Computed values

compound; space group; method; remark; result
As1 In2 Li1 S2; I-4m2, no. 119; DFT-HSE06; -; "volume of the unit cell (12 atoms) 295.3 Å³; volume per atom 24.61 Å³"
Br1 Cl2 Rb1; P6_3/mmc, no. 194; PBEsol+D4; -; unit cell volume (8 atoms) 340.3 Å³
NiAlSn intermetallic; F-43m, no. 216; DFT-HSE06; -; "unit-cell volume 203.7 Å³; number of formula units Z 4"
Mn5Al intermetallic; C2/m, no. 12; DFT-r2SCAN; -; "volume of the conventional unit cell 172.8 Å³; number of atoms in the cell 12; volume per atom 14.40 Å³"
2H-MoTe2; -; r2SCAN+rVV10+SOC; -; "volume of the unit cell (6 atoms) 154.1 Å³; volume per atom 25.68 Å³"
yttrium indium nitride (Y2InN3); P-3m1, no. 164; DFT-PBEsol; -; "unit cell volume 81.99 Å³; number of atoms in the cell 6"
vanadium sulfide (VS); P6_3/mmc, no. 194; DFT-r2SCAN; -; "conventional cell volume (4 atoms) 62.68 Å³; volume per atom 15.67 Å³"
Ge1 Si7; Amm2, no. 38; PET-MAD-S 1.6 (machine-learned potential); -; "conventional cell volume 327.1 Å³; number of atoms in the cell 16; volume per atom 20.45 Å³"
HfTaN3; Pba2; DFT-r2SCAN; -; unit cell volume (Z = 16) 969.6 Å³
SnSi3Se8; C2; DFT-HSE06; -; "volume of the conventional unit cell 680.5 Å³; number of atoms in the cell 24"
Hf4NbWAl6 intermetallic; C2/m, no. 12; DFT-r2SCAN; -; conventional cell volume (24 atoms) 422.8 Å³
C8H6Br2N2; Pca21; r2SCAN+D3(BJ); -; "unit cell volume 847.6 Å³; number of atoms in the cell 72"
Mg2PrNiAu intermetallic; P4/nmm, no. 129; DFT-PBE; -; unit cell volume (Z = 2) 212.7 Å³
palladium fluoride (PdF3); P321, no. 150; PET-MAD-S 1.6 (machine-learned potential); doubtful: it relaxed to a cell whose proportions differ from the given one's by over 8%; "cell volume V (12 atoms) 172.9 Å³; volume per atom 14.40 Å³"
Al3 As5 B2; I-4m2, no. 119; DFT-HSE06; -; "unit cell volume 377.0 Å³; number of atoms in the cell 20"
magnesium cadmium telluride (MgCdTe2); Pmc2_1, no. 26; DFT-r2SCAN; -; "unit cell volume 275.9 Å³; number of formula units Z 2; volume per atom 34.49 Å³"
Y7ScO12; Pa-3; DFT-r2SCAN; -; volume of the conventional unit cell (80 atoms) 1163 Å³
Cs3RbAu4 intermetallic; Im-3m, no. 229; DFT-r2SCAN; -; "unit cell volume 610.1 Å³; number of formula units Z 2"
Al5 As2 N1 P2; R3m, no. 160; MACE-MPA-0 (machine-learned potential); -; conventional cell volume (hexagonal axes, Z = 3) 587.2 Å³
Br2 Ni1 Pt1 S2; P-3m1, no. 164; r2SCAN+rVV10; -; cell volume (Z = 1) 127.1 Å³
B1 Ba2 Br17 Zr6; I4/m, no. 87; r2SCAN+rVV10; -; "volume of the unit cell 1489 Å³; number of formula units Z 2"
CsCl-type MgAg; -; DFT (LDA); -; "unit-cell volume 33.86 Å³; number of formula units Z 1"
BaPtSi; P213; DFT-r2SCAN; -; volume of the unit cell (12 atoms) 297.7 Å³
actinium cadmium antimonide (AcCdSb); P6_3/mmc, no. 194; DFT-r2SCAN; -; "unit cell volume 185.5 Å³; number of formula units Z 2"